Computed values

## CsThTe4 (Cmcm)
r2SCAN+rVV10 results
maximum local magnetic moment: 0.12 Bohr magnetons
μ_0M_s: 0.01 T
unsigned degree of spin polarisation at E_F: 31 %
FM stabilisation energy against the most favourable competing order: 5 meV per magnetic atom

## SrCu2As2 (I4/mmm)
PBEsol results
N(E) within ~0.2 eV of E_F: 0.387 states/eV per atom